## Pt1 Rh2 Sc1 (P4/mmm, No. 123)
r2SCAN results
average atomic basin volume of scandium from Bader analysis: 9.2 Å^3
average atomic basin volume of rhodium from Bader analysis: 16.2 Å^3
average atomic basin volume of platinum from Bader analysis: 18.7 Å^3

## pyrochlore Tm2Ti2O7
r2SCAN results
average atomic basin volume of thulium from Bader analysis: 12.0 Å^3
average atomic basin volume of titanium from Bader analysis: 6.7 Å^3
average atomic basin volume of oxygen from Bader analysis: 12.5 Å^3

## AgCoF6 (P-1)
r2SCAN+U+rVV10 results
average atomic basin volume of silver from Bader analysis: 13.1 Å^3
average atomic basin volume of cobalt from Bader analysis: 7.3 Å^3
average atomic basin volume of fluorine from Bader analysis: 13.3 Å^3

## Si3 Y2 (Cmcm, No. 63)
r2SCAN results
average atomic basin volume of yttrium from Bader analysis: 16.2 Å^3
average atomic basin volume of silicon from Bader analysis: 22.6 Å^3

## In1 Mo1 Rh6 (P4/mmm, No. 123)
r2SCAN results
average atomic basin volume of molybdenum from Bader analysis: 12.3 Å^3
average atomic basin volume of rhodium from Bader analysis: 15.1 Å^3
average atomic basin volume of indium from Bader analysis: 13.7 Å^3

## Ag1 Cl5 Cs6 (C2/m, No. 12)
r2SCAN+rVV10 results
average atomic basin volume of cesium from Bader analysis: 40.7 Å^3
average atomic basin volume of silver from Bader analysis: 51.8 Å^3
average atomic basin volume of chlorine from Bader analysis: 40.3 Å^3

## CoPt4Cu5 (P-1)
r2SCAN results
average atomic basin volume of cobalt from Bader analysis: 10.2 Å^3
average atomic basin volume of platinum from Bader analysis: 17.2 Å^3
average atomic basin volume of copper from Bader analysis: 10.5 Å^3

## Ba5SnCl5 (C2/m)
r2SCAN+rVV10 results
average atomic basin volume of barium from Bader analysis: 31.0 Å^3
average atomic basin volume of tin from Bader analysis: 57.5 Å^3
average atomic basin volume of chlorine from Bader analysis: 37.4 Å^3

## Ca3TaNb2N6 (C2/m)
r2SCAN results
average atomic basin volume of calcium from Bader analysis: 11.1 Å^3
average atomic basin volume of tantalum from Bader analysis: 10.5 Å^3
average atomic basin volume of niobium from Bader analysis: 11.0 Å^3
average atomic basin volume of nitrogen from Bader analysis: 13.2 Å^3

## Cu4 Pd3 Sc2 (C2/m, No. 12)
r2SCAN results
average atomic basin volume of scandium from Bader analysis: 9.9 Å^3
average atomic basin volume of palladium from Bader analysis: 18.4 Å^3
average atomic basin volume of copper from Bader analysis: 13.9 Å^3

## Co1 Ni2 Ti1 (I4/mmm, No. 139)
r2SCAN results
average atomic basin volume of titanium from Bader analysis: 8.9 Å^3
average atomic basin volume of cobalt from Bader analysis: 12.2 Å^3
average atomic basin volume of nickel from Bader analysis: 12.6 Å^3

## C3H4N9O3Rb (P-1)
r2SCAN+rVV10 results
average atomic basin volume of rubidium from Bader analysis: 26.6 Å^3
average atomic basin volume of carbon from Bader analysis: 6.7 Å^3
average atomic basin volume of oxygen from Bader analysis: 17.7 Å^3
average atomic basin volume of nitrogen from Bader analysis: 12.4 Å^3
average atomic basin volume of hydrogen from Bader analysis: 3.6 Å^3